With r2SCAN+U, with HSE06's ε∞, we obtain for La2Cu2O5 (space group Pbam) a highest zone-centre vibrational frequency including the LO shift of 672 cm^-1 and a static birefringence Δn(0) of 0.61.